Computed values

ZrGeSi (Cmcm) | r2SCAN | reflectance (450 nm) 55 % | reflectance (550 nm) 57 % | reflectance (633 nm) 57 % | reflectance (650 nm) 57 %
AcAg2 (P6/mmm) | r2SCAN | reflectance (450 nm) 61 % | reflectance (550 nm) 74 % | reflectance (633 nm) 79 % | reflectance (650 nm) 80 %
ScPdAu6 (C2/m) | r2SCAN | reflectance (450 nm) 53 % | reflectance (550 nm) 49 % | reflectance (633 nm) 52 % | reflectance (650 nm) 53 %
LiLaPdGe₂ (I4̄m2) | r2SCAN | reflectance (450 nm) 42 % | reflectance (550 nm) 42 % | reflectance (633 nm) 45 % | reflectance (650 nm) 45 %
NiPd₅As₄ (C2/m) | r2SCAN | reflectance (450 nm) 51 % | reflectance (550 nm) 58 % | reflectance (633 nm) 63 % | reflectance (650 nm) 64 %
Ba₂AlBi₂ (Ibam) | r2SCAN+rVV10 | reflectance (450 nm) 42 % | reflectance (550 nm) 36 % | reflectance (633 nm) 37 % | reflectance (650 nm) 37 %
Ta₅NbMn₄ (P4/mmm) | r2SCAN | reflectance (450 nm) 58 % | reflectance (550 nm) 57 % | reflectance (633 nm) 57 % | reflectance (650 nm) 57 %
Ti₄Mo₃Zn (Pmmm) | r2SCAN | reflectance (450 nm) 55 % | reflectance (550 nm) 59 % | reflectance (633 nm) 59 % | reflectance (650 nm) 59 %
Sr₂GaAl₃ (Pmm2) | r2SCAN | reflectance (450 nm) 44 % | reflectance (550 nm) 30 % | reflectance (633 nm) 49 % | reflectance (650 nm) 51 %
LaMg₇ (P6̄m2) | r2SCAN | reflectance (450 nm) 73 % | reflectance (550 nm) 76 % | reflectance (633 nm) 77 % | reflectance (650 nm) 77 %
YRhB4 (I4/mmm) | r2SCAN | reflectance (450 nm) 42 % | reflectance (550 nm) 48 % | reflectance (633 nm) 50 % | reflectance (650 nm) 49 %
Ca2YAl9 (R-3m) | r2SCAN | reflectance (450 nm) 66 % | reflectance (550 nm) 66 % | reflectance (633 nm) 67 % | reflectance (650 nm) 67 %
Hf₄ZrN₄ (I4/m) | r2SCAN | reflectance (450 nm) 55 % | reflectance (550 nm) 63 % | reflectance (633 nm) 63 % | reflectance (650 nm) 62 %
CaIrAs (P213) | r2SCAN | reflectance (450 nm) 49 % | reflectance (550 nm) 56 % | reflectance (633 nm) 45 % | reflectance (650 nm) 44 %
WMo₂Ga₈ (C2/m) | r2SCAN | reflectance (450 nm) 52 % | reflectance (550 nm) 52 % | reflectance (633 nm) 51 % | reflectance (650 nm) 50 %
MgCu₅Zn₇ (Imm2) | r2SCAN | reflectance (450 nm) 74 % | reflectance (550 nm) 80 % | reflectance (633 nm) 80 % | reflectance (650 nm) 79 %
ScCrZn4 (F-43m) | r2SCAN | reflectance (450 nm) 50 % | reflectance (550 nm) 63 % | reflectance (633 nm) 60 % | reflectance (650 nm) 60 %
LaMgPt₂Ga₂ (P3̄m1) | r2SCAN | reflectance (450 nm) 39 % | reflectance (550 nm) 46 % | reflectance (633 nm) 57 % | reflectance (650 nm) 58 %
Sc5CoIr4 (P4/mmm) | r2SCAN | reflectance (450 nm) 37 % | reflectance (550 nm) 49 % | reflectance (633 nm) 61 % | reflectance (650 nm) 63 %
Ca₂RhZn₂ (Immm) | r2SCAN | reflectance (450 nm) 57 % | reflectance (550 nm) 58 % | reflectance (633 nm) 58 % | reflectance (650 nm) 57 %
AgSnSeS (P4mm) | r2SCAN+rVV10 | reflectance (450 nm) 31 % | reflectance (550 nm) 20 % | reflectance (633 nm) 24 % | reflectance (650 nm) 30 %
Sc₂InSb (I4̄m2) | r2SCAN | reflectance (450 nm) 53 % | reflectance (550 nm) 50 % | reflectance (633 nm) 51 % | reflectance (650 nm) 52 %
Y₂Ag₅Al₅ (Pmmm) | r2SCAN | reflectance (450 nm) 55 % | reflectance (550 nm) 54 % | reflectance (633 nm) 52 % | reflectance (650 nm) 52 %
MgAg₂Ga₂ (I4/mmm) | r2SCAN | reflectance (450 nm) 77 % | reflectance (550 nm) 74 % | reflectance (633 nm) 77 % | reflectance (650 nm) 77 %